Calculated properties

According to r2SCAN+rVV10, 2H-PbI2 in P-3m1 has a volume of the conventional unit cell (Z = 1) of 127.7 Å³ and a volume per atom of 42.56 Å³.

According to HISS, SrNiAuCd in R3m, #160 has a volume of the conventional unit cell (hexagonal axes, Z = 3) of 284.9 Å³.

According to r²SCAN, PbCd5S3Se3 in Cm, #8 has a volume of the conventional unit cell (Z = 2) of 683.0 Å³ and a volume per atom of 28.46 Å³.

At the PBE level, Ba2ZrSnO6 in P4/mmm, #123 shows a volume of the conventional unit cell of 149.4 Å³, a number of formula units Z of 1 and a volume per atom of 14.94 Å³.

At the LDA level, A15 V3Ge in Pm-3n, #223 shows a volume of the conventional unit cell of 102.1 Å³, a number of atoms in the cell of 8 and a volume per atom of 12.76 Å³.

At the PBEsol level, Ti3Sb in Pm-3n shows a volume of the conventional unit cell of 136.7 Å³ and a number of formula units Z of 2.

At the AM05 level, Mg3Pd2AuGa3 in P-62m, #189 shows a volume of the conventional unit cell of 149.0 Å³ and a number of atoms in the cell of 9.

According to r2SCAN+U, Cs4InCrCl8 in Cmmm has a volume of the conventional unit cell of 970.5 Å³ and a number of atoms in the cell of 28.